Simulation summary

Fe2Ni5Ir (space group Pbam)
functional: DFT (r2SCAN)
D(EF): 0.44 per eV per atom